Simulation summary

According to GFN1-xTB (tight binding), ScB5P6 (space group Amm2) has a unit cell volume (24 atoms) of 368.6 Å³.

At the GGA-PBEsol level, tetragonal Sn2Nb (space group I4/mmm, no. 139) shows a unit cell volume (6 atoms) of 121.9 Å³ and a volume per atom of 20.31 Å³.

At the PET-OMAD-S (machine-learned potential) level, monoclinic Sb2PS2 (space group C2/m, no. 12) shows a unit cell volume (20 atoms) of 446.4 Å³.

At the PET-OMat-S (machine-learned potential) level, Co4NiPd3 (space group P-6m2) shows a unit cell volume (Z = 1) of 102.0 Å³.

According to GGA-PBEsol, Zn3InSe3S (space group P4/mmm) has a unit cell volume (8 atoms) of 153.4 Å³.

According to r²SCAN, rhombohedral AgBa2P (space group R-3m, no. 166) has a unit cell volume (hexagonal axes, Z = 3) of 464.9 Å³ and a volume per atom of 38.74 Å³.

According to r²SCAN, B2 TiAl (space group Pm-3m) has a unit cell volume (Z = 1) of 31.91 Å³.

At the r²SCAN level, huntite-type SmGa3B4O12 shows a unit cell volume (hexagonal axes) of 582.0 Å³ and a number of formula units Z of 3.

According to r²SCAN, rhombohedral Zr2Y2N3 (space group R-3m, no. 166) has a unit cell volume (hexagonal axes, Z = 3) of 322.8 Å³ and a volume per atom of 15.37 Å³.

According to r²SCAN, cubic SnCo6Sc12 (space group Im-3, no. 204) has a unit cell volume of 724.7 Å³ and a number of formula units Z of 2.

According to r²SCAN, monoclinic AlBN2 (space group Cm, no. 8) has a unit cell volume (Z = 4) of 138.5 Å³.

At the r²SCAN level, hexagonal RuCrSrBaO6 (space group P6_3mc, no. 186) shows a unit cell volume of 257.6 Å³ and a number of formula units Z of 2.

According to r2SCAN+rVV10, rhombohedral Bi3SbTe6 (space group R-3m, no. 166) has a unit cell volume (hexagonal axes, 60 atoms) of 2074 Å³ and a volume per atom of 34.57 Å³.

According to HISS, monoclinic Sn2AgNi3Sb (space group Cm, no. 8) has a unit cell volume (14 atoms) of 237.9 Å³.

At the HISS level, LiIrGe2O6 (space group R3) shows a unit cell volume (hexagonal axes, 30 atoms) of 280.7 Å³ and a volume per atom of 9.358 Å³.

According to GGA-PBEsol, Na3AgSb4Se7S (space group Cm) has a unit cell volume (32 atoms) of 777.8 Å³ and a volume per atom of 24.31 Å³.

At the r²SCAN level, AlTmO3 perovskite shows a unit cell volume (20 atoms) of 198.0 Å³.

According to HSE, Ti5Ru (space group Cmmm) has a unit cell volume (Z = 2) of 194.0 Å³.

According to PET-OMat-S (machine-learned potential), Mg2Hg2S3Te (space group Pmmm) has a unit cell volume of 177.7 Å³ and a number of formula units Z of 1.

According to r²SCAN, VMoRh2 (space group P4/mmm) has a unit cell volume of 55.80 Å³ and a number of formula units Z of 1.

At the r2SCAN-L level, CuPt (space group P4/mmm) shows a unit cell volume (Z = 1) of 27.68 Å³ and a volume per atom of 13.84 Å³.

At the r²SCAN level, trigonal RbAs (space group P3_121, no. 152) shows a unit cell volume of 221.1 Å³ and a number of formula units Z of 3.

According to SevenNet-l3i5 (machine-learned potential), tetragonal NbLaSr2O6 (space group P4/mmm, no. 123) has a unit cell volume of 164.2 Å³ and a number of formula units Z of 1.

According to vdW-DF-C09, rhombohedral SbBPAs (space group R3m, no. 160) has a unit cell volume (hexagonal axes) of 223.7 Å³ and a number of atoms in the cell of 12.

At the rev-vdW-DF2 level, CsCl-type thallous iodide (space group Pm-3m, no. 221) shows a unit cell volume of 74.36 Å³ and a number of formula units Z of 1.

According to r2SCAN+D3(BJ), hexagonal InHBr2 (space group P6_3/mmc, no. 194) has a unit cell volume of 167.9 Å³, a number of atoms in the cell of 8 and a volume per atom of 20.99 Å³.

At the r2SCAN0 level, triclinic Zr15LaCa16O48 (space group P-1, no. 2) shows a unit cell volume of 1034 Å³ and a number of formula units Z of 1.

At the r2SCAN+rVV10 level, tetragonal ZnBa2O2Te (space group P4/mmm, no. 123) shows a unit cell volume of 131.0 Å³ and a number of atoms in the cell of 6.

According to GGA-PBEsol, tetragonal AgSrGe3 (space group I4mm, no. 107) has a unit cell volume (Z = 2) of 214.3 Å³.

According to GGA-PBEsol, CsCl-type BiTh has a unit cell volume of 58.70 Å³, a number of atoms in the cell of 2 and a volume per atom of 29.35 Å³.

At the GFN1-xTB (tight binding) level, Sn7Si (space group P-43m) shows a unit cell volume of 259.8 Å³ and a number of atoms in the cell of 8.

At the GGA-PBE level, TaRhCo2 (space group P4/mmm) shows a unit cell volume (Z = 1) of 52.10 Å³.